Computed values

## VTaO4 (I-4m2)
DFT (PBEsol) results
remark: without LO-TO splitting
top optical phonon: 639 cm⁻¹

## Rb3NaBr4 (Pm-3m)
PBE+D4 results
energy of formation: -1.9 eV per atom

## Sr4Hg3Tl (P4/mmm, #123)
DFT (r2SCAN) results
theoretical band gap: 0.0 eV

## LaGe3 (R-3m, #166)
DFT (PBEsol) results
energy of formation: -0.6 eV per atom

## ZrOsP (P-62m, #189)
PBEsol with the coupling to phonons results
Sommerfeld coefficient γ: 17.39 mJ/(mol K²)

## In3AlSe6 (Pm)
r2SCAN+rVV10 results
theoretical least direct gap: 1.18 eV

## lanthanum copper oxysulfide (P4/nmm, #129)
DFT (PBE) results
static permittivity: 25

## Cs2CuNbTe4 (Fddd)
r2SCAN+rVV10 results
energy of formation: -0.8 eV per atom